Computed values

DFT (r2SCAN) gives AlC₂RuTi₄ in P6̄m2, no. 187 a volume of the unit cell (8 atoms) of 105.8 Å³ and a volume per atom of 13.22 Å³.
DFT (r2SCAN) gives AuBiOS in C2/m, no. 12 a volume of the unit cell of 299.5 Å³ and a number of formula units Z of 4.
hybrid DFT (HSE06) predicts that BaBiLaMgO₅ in Imm2, no. 44 has a volume of the unit cell (Z = 2) of 272.2 Å³.
CHGNet 0.3.0 (machine-learned potential) predicts that As₂Co₂CuO₈ in P1̄, no. 2 has a volume of the unit cell (13 atoms) of 164.5 Å³ and a volume per atom of 12.65 Å³.
DFT (r2SCAN) gives B₂Hf₃Ni₂Ru₃ in Pbam, no. 55 a volume of the unit cell of 266.4 Å³ and a number of atoms in the cell of 20.
r2SCAN+rVV10 predicts that chalcopyrite magnesium silicon phosphide in I4̄2d, no. 122 has a volume of the unit cell (16 atoms) of 331.7 Å³ and a volume per atom of 20.73 Å³.
DFT (r2SCAN) gives AuCu₂Y₃ in P4/mmm, no. 123 a volume of the unit cell of 129.4 Å³ and a number of atoms in the cell of 6.
DFT (PBE) gives indium sulfide (In₂S₃) in R3̄c, no. 167 a volume of the unit cell (hexagonal axes, 30 atoms) of 691.9 Å³ and a volume per atom of 23.06 Å³.
DFT (r2SCAN) gives HfOs₃Si₂Zr₃ in P6̄2m, no. 189 a volume of the unit cell of 155.8 Å³ and a number of formula units Z of 1.
DFT (r2SCAN) predicts that Zr3Bi2Te in Cmcm has a volume of the unit cell (24 atoms) of 594.5 Å³.
SG4 gives LaNi₃Rh₂ in Cmmm, no. 65 a volume of the unit cell (Z = 2) of 179.5 Å³ and a volume per atom of 14.96 Å³.
DFT (LDA) gives As₂CaGa₂O₇ in R32, no. 155 a volume of the unit cell (hexagonal axes, Z = 3) of 524.7 Å³.
DFT (r2SCAN) gives Cu₂Ge₂S₄Se₄W in P4̄2m, no. 111 a volume of the unit cell (13 atoms) of 320.8 Å³.
EAM (force field) gives WFe2 in P63/mmc a volume of the unit cell (Z = 4) of 153.6 Å³ and a volume per atom of 12.80 Å³.
DFT (PBE) predicts that tungsten triselenide (WSe₃) in C2/m, no. 12 has a volume of the unit cell (Z = 4) of 383.4 Å³ and a volume per atom of 23.96 Å³.
SCAN+rVV10 predicts that CdCsGaHgSe₄ in C2, no. 5 has a volume of the unit cell of 491.7 Å³ and a number of formula units Z of 2.
LAK gives C40 niobium disilicide a volume of the unit cell of 132.9 Å³ and a number of atoms in the cell of 9.
SevenNet-0 (machine-learned potential) gives L12 Fe₃Ni a volume of the unit cell of 46.37 Å³ and a number of formula units Z of 1.
GAM predicts that HfPd₈Pt₄Zr₃ in I4/mmm, no. 139 has a volume of the unit cell of 534.3 Å³, a number of formula units Z of 2 and a volume per atom of 16.70 Å³.
DFT (r2SCAN) gives Hf₄Ti₃ in P6₃/m, no. 176 a volume of the unit cell (Z = 2) of 282.8 Å³.
HSE12 gives SnSiO4 in P2221 a volume of the unit cell of 220.2 Å³ and a number of formula units Z of 2.
r2SCAN+rVV10 predicts that indium oxyfluoride (InOF) in P2₁/c, no. 14 has a volume of the unit cell (12 atoms) of 161.5 Å³.
DFT (r2SCAN) gives SiZnZr₂ in P4/mmm, no. 123 a volume of the unit cell (Z = 1) of 71.91 Å³.
SCAN gives hexagonal close-packed titanium a volume of the unit cell of 34.36 Å³ and a number of atoms in the cell of 2.
DFT (PBE) predicts that O₄Sc₂Zn in Fd3̄m, no. 227 has a volume of the unit cell of 685.9 Å³ and a number of formula units Z of 8.
DFT (PBEsol) predicts that BaMnP2S8 in P-3 has a volume of the unit cell (Z = 1) of 243.6 Å³ and a volume per atom of 20.30 Å³.
BEEF-vdW gives LiMoNaO₄ in I4̄, no. 82 a volume of the unit cell (14 atoms) of 232.6 Å³.
PET-MAD-S 1.6 (machine-learned potential) predicts that cubic spinel Ge₂N₄Si has a volume of the unit cell (56 atoms) of 521.0 Å³.
r2SCAN+U predicts that CuAuVO5 in C2/m has a volume of the unit cell (Z = 4) of 453.8 Å³ and a volume per atom of 14.18 Å³.
DFT (r2SCAN) gives AlRe₅V₃W in P4mm, no. 99 a volume of the unit cell of 142.0 Å³, a number of atoms in the cell of 10 and a volume per atom of 14.20 Å³.
hybrid DFT (HSE06) predicts that N₃YZr₂ in P3̄m1, no. 164 has a volume of the unit cell of 75.53 Å³ and a number of formula units Z of 1.
SevenNet-l3i5+D3(BJ) (machine-learned potential) predicts that C₁₀H₈N₂O₂S in P1̄, no. 2 has a volume of the unit cell (46 atoms) of 475.1 Å³ and a volume per atom of 10.33 Å³.